Calculations on ordered Mo0.5W0.5Pt2Pd2 [P2_1/m, No. 11] (superlattice period 2 + 2) with r²SCAN yield a mean W–neighbor distance (12 nearest neighbors) of 2.758 angstrom and a mean Mo–neighbor distance (12 nearest neighbors) of 2.761 angstrom.